Calculated properties

With r²SCAN, we obtain for TaBaS3 (11-20) (P6_3/mmc) (top layer half a plane of S, then BaTaS) an isotropic surface stress f (tensile positive) of -0.1 N/m.

With r²SCAN, we obtain for HfPdBa2O6 (Fm-3m) a rate of change of band-gap energy with temperature at room temperature of -0.54 meV/K, a band gap ZPR of -408 meV, a band gap renormalization at room temperature of -496 meV, a change in band gap from 0 to 300 K of -88 meV and a mean optical dielectric constant of 6.40.

Calculations on Ga3AlN4 (P-43m) with r²SCAN yield a heat of formation of -0.89 eV atom⁻¹.

With PBEsol+D3(BJ), we obtain for B3PAsSb (Cm) a calculated band gap of 0.67 eV.

With r²SCAN, we obtain for WLa2O6 (P2_1/c) a pressure coefficient of the band gap dE_g/dP of -51.6 meV/GPa, a calculated slope of Eg versus the natural logarithm of volume of 2.92 eV, a calculated slope of the minimum direct gap vs. ln(V/V0) of 1.48 eV and an incompressibility K of 56.6 GPa.

With DD-r2SCANH, we obtain for C10H10O2S2 (C2/c) (-1.5% (010) biaxial strain) a calculated band gap of 6.31 eV.

Calculations on TlDyTe2 (R-3m) with r2SCAN+rVV10 yield an electron occupation of the 5p subshell per tellurium atom of 4.5 and a mean energy of the filled tellurium 5p states measured from the valence band edge of -2.80 eV.

Calculations on Pb6YSr (Fm-3m) with r²SCAN yield a calculated band gap of 0.00 eV.

With r²SCAN, we obtain for Y4P2SeS (P2/m) a position of the reflectivity dip of 630 nm and a R_min at the reflectivity dip of 5 %.

With r²SCAN, we obtain for BaPtAuAl5 (Imm2) a G-modulus of 54.9 GPa, a modulus of elasticity of 134 GPa, a Poisson's ratio σ of 0.22, a ρ_calc of 6.85 g/cc, an incompressibility K of 79.9 GPa and a universal elastic anisotropy index of 0.11.

With HSE06 + SOC, we obtain for negative charge carriers (e⁻) in Ga2Cu2SeS3 (C2) a S at carrier concentration 1e+18 cm⁻³ and T = 900 K of -422 uV/K, a S at carrier concentration 1e+19 cm⁻³ and T = 900 K of -231 uV/K and a S at carrier concentration 1e+20 cm⁻³ and T = 900 K of -87 uV/K.

With HSE, we obtain for a pair made of S on a lattice site and O at an interstitial site in diamond cubic Si a pair binding energy for S_{Si} (q = +2) + O_{i} (q = 0) ⇌ (S_{Si}-O_{i}) (q = +2) (> 0 is attractive) of 0.43 eV, a pair binding energy for S_{Si} (q = +1) + O_{i} (q = 0) ⇌ (S_{Si}-O_{i}) (q = +1) (> 0 is attractive) of 0.48 eV and a pair binding energy for S_{Si} (q = 0) + O_{i} (q = 0) ⇌ (S_{Si}-O_{i}) (q = 0) (> 0 is attractive) of 0.58 eV.